Simulation summary

FeInO5Sr2 in Ima2 / HSE06 / calculated band gap 3.28 eV